Compound  Symmetry  Functional  Remark  Result
Pd2InAl  #225  r²SCAN  -  magnetic moment per formula unit 0.00 μB
Ti6ZnGe3  #63  r²SCAN  -  net moment per formula unit 0.00 μB
CuPt-ordered GaAlAs2  #160  HSE06  -  magnetic moment 0.00 μB per formula unit
TiTa2O3  #123  PBE  -  total magnetic moment per formula unit 0.00 μB
MnNiSe3  #148  HSE06  doubtful  net moment per formula unit 1.36 μB
LiBiS2  #141  r²SCAN+rVV10  -  total moment μ_tot 0.00 μB per formula unit
EuPdZnAl2  Fmm2  HSE06  another spin order may be lower  magnetic moment per formula unit 7.22 μB
MgGa5O8  #216  r²SCAN  -  magnetic moment per formula unit 0.00 μB
K3Ce3MgSe8  #166  r²SCAN+rVV10  -  magnetic moment per formula unit 1.00 μB
LaErO3  #156  HSE06  other calculations of this phase find no net moment  magnetic moment 3.0 μB/formula unit
V4CoIr3  #139  r²SCAN  -  total magnetic moment per formula unit 0.00 μB
Cr2Ru3Rh3Zn4  #47  r²SCAN  doubtful; another spin order may be lower  magnetic moment per formula unit 4.38 μB
LiFe2IO6  #146  HSE06  -  net moment 0.00 μB/formula unit
BaNi2AsP  #107  r²SCAN  -  magnetic moment 0.00 μB/formula unit
Cr3CoTe4Br4  #1  HSE06  another spin order may be lower  net moment per formula unit 9.0 μB
Hf2OSe3  #11  r²SCAN+rVV10  -  total spin moment 0.00 μB per formula unit
BiIrSe2S  #62  r²SCAN+rVV10  -  total spin moment 0.00 μB per formula unit
Sr3MgCo2O6  #5  r²SCAN+rVV10  not the ground state  net moment 6.0 μB/formula unit
Y2Cu3Zn8Ga6  #166  PBEsol  -  net magnetic moment 0.00 μB/formula unit
Cs5AuTe2  #15  PBE  -  total spin moment 0.00 μB/formula unit
EuCuAs  #189  PBEsol  another spin order may be lower  magnetic moment per formula unit 6.94 μB
Nb8Fe7IrSb8  R3m  r²SCAN  the magnetic order is undecided  net moment 0.00 μB/formula unit
Co5Cu7  #65  PBEsol  another spin order may be lower  net magnetic moment 7.73 μB per formula unit
BaAgNpN3  #63  r²SCAN  -  net magnetic moment 0.00 μB/formula unit
Ba3CoN2O  #123  PBEsol  other calculations of this phase find no net moment  magnetic moment per formula unit 1.00 μB
RbSr(CO3)F  #187  r²SCAN  -  total spin moment per formula unit 0.00 μB
NaFe10Co12Bi2  #51  r²SCAN  the magnetic order is undecided  magnetic moment 50.62 μB per formula unit
MnFe2SiGe  #51  HSEsol  another spin order may be lower  total magnetic moment 8.48 μB/formula unit
Li3CuWO5  #2  r²SCAN  -  magnetic moment 0.00 μB/formula unit
In2(CO3)3  #155  r²SCAN  -  net magnetic moment 0.00 μB/formula unit
LiAlTiO4  #19  r²SCANh  -  total moment μ_tot 0.00 μB per formula unit
MnNiSe2  #115  SCAN+rVV10  doubtful: it relaxed to a cell whose proportions differ from the given one's by over 8%  net magnetic moment 3.0 μB/formula unit